compound  space group  case  functional  remark  result
Ba$_2$SrO$_3$  Immm, no. 71  point defect $\mathrm{Li_{Sr}}$  r2SCAN with HSE06 band edges  -  ZPL (e⁻ capture at q = 0) 3.03 eV; Franck–Condon relaxation energy on electron trapping by the 0 charge state 0.72 eV; avg. phonon energy (e⁻ capture at q = 0) 37 meV; lower-bound Huang-Rhys factor for capture of an electron by the defect with charge 0 19.4; classical barrier height E$_b$ for radiationless electron capture at defect charge 0 1.84 eV; PL peak position for radiative electron capture by the 0 charge state 2.30 eV
Zr$_5$Te$_6$  P$\bar{3}$m1, no. 164  point defect $\mathrm{Bi_{Zr}}$ (site 2 of 4), site fraction 1/15  WC  -  DOS within ~0.4 eV of E$_F$ 0.624 states/eV per atom
Sn$_{0.44}$In$_{0.29}$Zn$_{0.17}$W$_{0.1}$O$_{1.785}$ glass  -  -  r2SCAN+rVV10  a learned potential made the glass  density 6.63 g/cm³
HfCoAl  P$\bar{6}$2m, no. 189  -  r2SCAN  -  worst-axis ρ$_{0λ}$ 27.1 ×10⁻¹⁶ Ω m²; current spin polarisation P 10 %